At the r²SCAN+SOC level, triclinic C₁₅H₁₈N₂ [P1̄, no. 2] shows an electronic band gap at the r2SCAN+SOC level of 3.22 eV.
At the r²SCAN+SOC level, monoclinic TlInP₂S₇ [C2, no. 5] shows an electronic band gap at the r2SCAN+SOC level of 2.20 eV.
According to r²SCAN+SOC, rhombohedral GeSe [R3m, no. 160] has an electronic band gap at the r2SCAN+SOC level of 0.39 eV. Experimentally, GeSe (orthorhombic, Pnma) has a band gap of 1.16 eV.
At the r²SCAN+SOC level, orthorhombic RbLiCu₂Cl₄ [I222, no. 23] shows an electronic band gap at the r2SCAN+SOC level of 2.56 eV.
At the r²SCAN+SOC level, triclinic Ba₂Mg₇F₁₈ [P1̄, no. 2] shows an electronic band gap at the r2SCAN+SOC level of 8.29 eV.
At the r²SCAN+SOC level, orthorhombic Ba₃WN₄ [Pbca, no. 61] shows an electronic band gap at the r2SCAN+SOC level of 2.25 eV.
According to r²SCAN+SOC, monoclinic K₃Sr₂PaTe₆ [C2/m, no. 12] has an electronic band gap at the r2SCAN+SOC level of 1.27 eV.
According to r²SCAN+SOC, thortveitite (Sc₂Si₂O₇) [C2/m, no. 12] has an electronic band gap at the r2SCAN+SOC level of 4.95 eV.
According to r²SCAN+SOC, tetragonal Cd₂PAt [I4̄2d, no. 122] has an electronic band gap at the r2SCAN+SOC level of 0.78 eV.
At the r²SCAN+SOC level, Ba3Bi2Te2S4 [R-3m] shows an electronic band gap at the r2SCAN+SOC level of 0.21 eV.
At the r²SCAN+SOC level, orthorhombic BaNiS₂ [Cmcm, no. 63] shows an electronic band gap at the r2SCAN+SOC level of 0.15 eV.
At the r²SCAN+SOC level, AgHgSBr [Pmma] shows an electronic band gap at the r2SCAN+SOC level of 1.64 eV.
According to r²SCAN+SOC, monoclinic PdTeO₃ [P2₁/m, no. 11] has an electronic band gap at the r2SCAN+SOC level of 0.75 eV.